Calculated properties

| Crystal | Theory | Result |
|---|---|---|
| Cu$_2$SiS$_3$(010) (Cc)/thallium fluoride (100) (Pbcm) stack | r2SCAN+rVV10 with HSE06 band edges | VBM of Cu$_2$SiS$_3$ relative to TlF -0.02 eV; CBM of Cu$_2$SiS$_3$ relative to TlF -1.01 eV |
| Ba$_2$ZrS$_4$(001) (I4/mmm)/YCuO$_2$(10$\bar{1}$0) (P6$_3$/mmc) stack | r2SCAN+rVV10 with HSE06 band edges | VBM of Ba$_2$ZrS$_4$ relative to YCuO$_2$ 0.270 eV; CBM of Ba$_2$ZrS$_4$ relative to YCuO$_2$ -2.30 eV |